Computed values

## Ni2Pd [P-6m2, No. 187]
EAM (force field) results
unit cell volume: 75.22 Å³
number of formula units Z: 2
volume per atom: 12.54 Å³

## B2BiLuO6 [P-1, No. 2]
r2SCAN meta-GGA results
unit cell volume: 241.0 Å³
number of atoms in the cell: 20